Computed values

Task: estimate the PBEsol+DMFT result for HfMoSi<sub>2</sub>C<sub>4</sub> (P3m1, No. 156).
Answer: electronic heat capacity coefficient γ 6.744 mJ/(mol K²)

Task: estimate the PBEsol+DMFT result for Sr2NiAl2Ga (P-6m2) (on the lattice of Sr2PdAl2Ga).
Answer: electronic heat capacity coefficient γ 11.124 mJ/(mol K²)

Q: What does PBEsol+DMFT give for the (10-10) surface of Y3RhGa3Si2 (P-62m) (5.9 Å film)?
A: The electronic heat capacity coefficient γ is 12.096 mJ/(mol K²).

Q: What does PBEsol+DMFT give for NiTe (Cmcm) (on the lattice of PtTe)?
A: The electronic heat capacity coefficient γ is 5.932 mJ/(mol K²).

Q: What does PBEsol+DMFT give for D019 Fe<sub>3</sub>Ga (uniaxial strain ∥ [0001]: +1%)?
A: The electronic heat capacity coefficient γ is 83.20 mJ/(mol K²).

Q: What does PBEsol+DMFT give for Fe<sub>6</sub>CN<sub>2</sub> (P-31m, No. 162) (at a pressure of 20 GPa)?
A: The electronic heat capacity coefficient γ is 61.839 mJ/(mol K²).

Task: estimate the PBEsol+DMFT result for B19 TiAu.
Answer: electronic heat capacity coefficient γ 14.964 mJ/(mol K²)

Q: What does PBEsol+DMFT give for Co2AgCu (I4/mmm)?
A: The electronic heat capacity coefficient γ is 147.12 mJ/(mol K²).

Task: estimate the PBEsol+DMFT result for Hf<sub>2</sub>NiZnN (1 0 0) (P4/nmm, No. 129) (t<sub>film</sub> = 6.8 Å).
Answer: electronic heat capacity coefficient γ 10.090 mJ/(mol K²)

Q: What does PBEsol+DMFT give for a sheet of TiF (R-3m, No. 166) (1-layer-thick film)?
A: The electronic heat capacity coefficient γ is 1.822 mJ/(mol K²).

Q: What does PBEsol+DMFT give for Hf<sub>2</sub>V<sub>2</sub>SiGe (I4mm, No. 107)?
A: The electronic heat capacity coefficient γ is 8.802 mJ/(mol K²).

Q: What does PBEsol+DMFT give for HfTiIr<sub>2</sub>Ag<sub>2</sub>Ga<sub>2</sub> (P-4m2, No. 115) (cell parameters taken from HfTiIr<sub>2</sub>Cu<sub>2</sub>Ga<sub>2</sub>)?
A: The electronic heat capacity coefficient γ is 12.544 mJ/(mol K²).